DFT results

Hf$_3$PdPt$_2$In$_2$Al in Amm2 / DFT-r2SCAN / permittivity at 633 nm (ε1): 11 / permittivity at 633 nm (ε2): 27
Sc6Sn2Ge in P-62m / DFT-r2SCAN / permittivity at 633 nm (ε1): 4.5 / permittivity at 633 nm (ε2): 18
CaIrGa3Al in Pmma / DFT-r2SCAN / permittivity at 633 nm (ε1): 19 / permittivity at 633 nm (ε2): 30
LaCuGe in P6$_3$/mmc / DFT-r2SCAN / permittivity at 633 nm (ε1): 2.9 / permittivity at 633 nm (ε2): 14
Mg$_2$Co$_3$Si in P6$_3$/mmc / DFT-r2SCAN / permittivity at 633 nm (ε1): -5.8 / permittivity at 633 nm (ε2): 22
La3Ni7Ru2 in R-3m / DFT-r2SCAN / permittivity at 633 nm (ε1): -2.7 / permittivity at 633 nm (ε2): 28
Ru3IrGa4 in Pmmm / DFT-r2SCAN / permittivity at 633 nm (ε1): 2.9 / permittivity at 633 nm (ε2): 6.6
1T'-tungsten ditelluride in P2$_1$/m / r2SCAN+rVV10 / permittivity at 633 nm (ε1): 13 / permittivity at 633 nm (ε2): 6.7
HfTiPd$_2$Cu$_2$In$_2$ in P-4m2 / DFT-r2SCAN / permittivity at 633 nm (ε1): 2.3 / permittivity at 633 nm (ε2): 14
CaPd$_5$As$_2$ in Immm / DFT-r2SCAN / permittivity at 633 nm (ε1): -1.3 / permittivity at 633 nm (ε2): 15
Sr$_2$Ni$_5$Ga$_4$ in Fmmm / DFT-r2SCAN / permittivity at 633 nm (ε1): -6.4 / permittivity at 633 nm (ε2): 12
Ta3GeC in Cmcm / DFT-r2SCAN / permittivity at 633 nm (ε1): -1.9 / permittivity at 633 nm (ε2): 22
Ra2ScReO6 in Fm-3m / DFT-r2SCAN / permittivity at 633 nm (ε1): 3.3 / permittivity at 633 nm (ε2): 0.07
Sr$_2$IrIn$_3$ in P6$_3$/mmc / DFT-r2SCAN / permittivity at 633 nm (ε1): 2.4 / permittivity at 633 nm (ε2): 21
Sc$_2$Ir$_5$SiB$_2$ in P4/mbm / DFT-r2SCAN / permittivity at 633 nm (ε1): 15 / permittivity at 633 nm (ε2): 15
Ag2ZrIn in P4mm / DFT-r2SCAN / permittivity at 633 nm (ε1): 1.7 / permittivity at 633 nm (ε2): 13